We ran r2SCAN+rVV10 shifted to the HSE06 gap on triclinic TlCu2SnCl8 in P-1 and found that its calculated onset–gap separation (E_onset − E_gap) is 0.03 eV, its photon energy at which the direct absorption coefficient reaches 10 μm⁻¹ is 1.10 eV, its direct absorption coefficient at 589 nm is 1.1 per μm and its ideal solar conversion efficiency of a 0.5 micron thick PV cell without phonon-assisted absorption is 24.7 %.
We ran r2SCAN+rVV10 shifted to the HSE06 gap on ZnIBr2 in P1 and found that its calculated onset–gap separation (E_onset − E_gap) is 0.35 eV, its photon energy at which the direct absorption coefficient reaches 10 μm⁻¹ is 3.71 eV, its direct absorption coefficient at 589 nm is 0.00 per μm and its ideal solar conversion efficiency of a 0.5 micron thick PV cell without phonon-assisted absorption is 2.9 %.
When orthorhombic Ba2LaGaSe5 in Cmc2_1 is calculated with r2SCAN+rVV10 shifted to the HSE06 gap, the calculated onset–gap separation (E_onset − E_gap) is 0.17 eV, the photon energy at which the direct absorption coefficient reaches 10 μm⁻¹ is 3.61 eV, the direct absorption coefficient at 589 nm is 2.2 per μm and the ideal solar conversion efficiency of a 0.5 micron thick PV cell without phonon-assisted absorption is 22.1 %.
We ran r2SCAN+rVV10 shifted to the HSE06 gap on C22H20Br2N4O6S2 in P-1 and found that its calculated onset–gap separation (E_onset − E_gap) is 0.03 eV, its photon energy at which the direct absorption coefficient reaches 10 μm⁻¹ is 3.30 eV and its direct absorption coefficient at 589 nm is 0.00 per μm.
When monoclinic KPHSe3 in C2/m is calculated with r2SCAN+rVV10 shifted to the HSE06 gap, the calculated onset–gap separation (E_onset − E_gap) is 0.59 eV, the photon energy at which the direct absorption coefficient reaches 10 μm⁻¹ is 3.15 eV, the direct absorption coefficient at 589 nm is 0.080 per μm and the ideal solar conversion efficiency of a 0.5 micron thick PV cell without phonon-assisted absorption is 11.1 %.
When trigonal Ca2TeAt2 in P-3m1 is calculated with r2SCAN shifted to the HSE06 gap+SOC, the calculated onset–gap separation (E_onset − E_gap) is 0.78 eV, the photon energy at which the direct absorption coefficient reaches 10 μm⁻¹ is 3.46 eV, the direct absorption coefficient at 589 nm is 0.00 per μm and the ideal solar conversion efficiency of a 0.5 micron thick PV cell without phonon-assisted absorption is 1.6 %.
When monoclinic Na2TiSb2S6 in C2/m is calculated with r2SCAN shifted to the HSE06 gap, the calculated onset–gap separation (E_onset − E_gap) is 0.09 eV, the photon energy at which the direct absorption coefficient reaches 10 μm⁻¹ is 1.19 eV and the ideal solar conversion efficiency of a 0.5 micron thick PV cell without phonon-assisted absorption is 29.9 %.
When triclinic Co6O5F7 in P1 is calculated with r2SCAN+U shifted to the HSE06 gap, the calculated onset–gap separation (E_onset − E_gap) is 0.22 eV, the photon energy at which the direct absorption coefficient reaches 10 μm⁻¹ is 1.99 eV, the direct absorption coefficient at 589 nm is 23 per μm and the ideal solar conversion efficiency of a 0.5 micron thick PV cell without phonon-assisted absorption is 20.8 %.
When monoclinic La3B2N5 in P2_1/c is calculated with r2SCAN shifted to the HSE06 gap, the calculated onset–gap separation (E_onset − E_gap) is 0.44 eV, the photon energy at which the direct absorption coefficient reaches 10 μm⁻¹ is 3.04 eV, the direct absorption coefficient at 589 nm is 0.00 per μm and the ideal solar conversion efficiency of a 0.5 micron thick PV cell without phonon-assisted absorption is 12.1 %.
We ran r2SCAN+rVV10 shifted to the HSE06 gap on rhombohedral Pb2PoS in R-3m and found that its calculated onset–gap separation (E_onset − E_gap) is 0.27 eV, its photon energy at which the direct absorption coefficient reaches 10 μm⁻¹ is 1.52 eV, its direct absorption coefficient at 589 nm is 57 per μm and its ideal solar conversion efficiency of a 0.5 micron thick PV cell without phonon-assisted absorption is 18.8 %.
We ran r2SCAN shifted to the HSE06 gap on AuRhSe2 in R-3m and found that its calculated onset–gap separation (E_onset − E_gap) is 1.14 eV, its photon energy at which the direct absorption coefficient reaches 10 μm⁻¹ is 2.06 eV, its direct absorption coefficient at 589 nm is 12 per μm and its ideal solar conversion efficiency of a 0.5 micron thick PV cell without phonon-assisted absorption is 7.2 %.
When KZnP in P-6m2 is calculated with r2SCAN+rVV10 shifted to the HSE06 gap, the calculated onset–gap separation (E_onset − E_gap) is 0.14 eV, the photon energy at which the direct absorption coefficient reaches 10 μm⁻¹ is 2.81 eV, the direct absorption coefficient at 589 nm is 2.9 per μm and the ideal solar conversion efficiency of a 0.5 micron thick PV cell without phonon-assisted absorption is 23.7 %.
When Mg2Cr3O8 in P-1 is calculated with r2SCAN+U shifted to the HSE06 gap, the calculated onset–gap separation (E_onset − E_gap) is 0.03 eV, the photon energy at which the direct absorption coefficient reaches 10 μm⁻¹ is 2.30 eV and the ideal solar conversion efficiency of a 0.5 micron thick PV cell without phonon-assisted absorption is 21.5 %.
When Cs5AgO2Se in P4/mmm is calculated with r2SCAN+rVV10 shifted to the HSE06 gap, the calculated onset–gap separation (E_onset − E_gap) is 0.63 eV, the photon energy at which the direct absorption coefficient reaches 10 μm⁻¹ is 3.46 eV, the direct absorption coefficient at 589 nm is 0.00 per μm and the ideal solar conversion efficiency of a 0.5 micron thick PV cell without phonon-assisted absorption is 4.1 %.
When monoclinic Pb5SnSe6 in C2/m is calculated with r2SCAN+rVV10 shifted to the HSE06 gap, the calculated onset–gap separation (E_onset − E_gap) is 0.20 eV, the photon energy at which the direct absorption coefficient reaches 10 μm⁻¹ is 1.54 eV, the direct absorption coefficient at 589 nm is 31 per μm and the ideal solar conversion efficiency of a 0.5 micron thick PV cell without phonon-assisted absorption is 11.0 %.
When tetragonal BeZnGe2As4 in I-4 is calculated with r2SCAN shifted to the HSE06 gap, the calculated onset–gap separation (E_onset − E_gap) is 0.36 eV, the photon energy at which the direct absorption coefficient reaches 10 μm⁻¹ is 2.27 eV, the direct absorption coefficient at 589 nm is 5.0 per μm and the ideal solar conversion efficiency of a 0.5 micron thick PV cell without phonon-assisted absorption is 21.3 %.